{"formula": "Ga₂GeO₅", "sg": "#63", "case": "Mg_Ga center", "xc": "r2SCAN with HSE06 band edges", "remark": "further charges may be stable", "emission bandwidth at 300 K for electron capture by a center of charge 0 [eV]": 0.75}